Simulation summary

| compound | symmetry | system | functional | remark | result |
|---|---|---|---|---|---|
| La2PtCuSi4 | Amm2, no. 38 | - | r²SCAN | - | Cu-site V_zz 0.65 ×10²¹ V/m²; (V_xx − V_yy)/V_zz at the Cu site 0.70; Cu quadrupolar coupling constant C_Q (absolute value) 3.46 MHz; Cu NQR frequency ν_NQR (highest line) 1.87 MHz |
| CaNi2Al3 | P6/mmm | - | r²SCAN | - | Ni-site V_zz -1.57 ×10²¹ V/m²; (V_xx − V_yy)/V_zz at the Ni site 0.08; Ni quadrupolar coupling constant C_Q (absolute value) 6.13 MHz; Ni NQR frequency ν_NQR (highest line) 3.07 MHz |
| Si2N2O | Cmc21, no. 36 | (Va_Si–Va_N) defect complex | HSE | v_N–v_Si(-1) can rearrange into a lower defect; v_N–v_Si can rearrange into a lower defect | magnetic moment (q = -1) 0 Bohr magnetons |
| AgCrTiS4 | Cm, no. 8 | - | r²SCAN | - | ⟨q_Bader⟩(Ag) 0.55 e; ⟨q_Bader⟩(Cr) 1.39 e; ⟨q_Bader⟩(Ti) 1.86 e; ⟨q_Bader⟩(S) -0.95 e |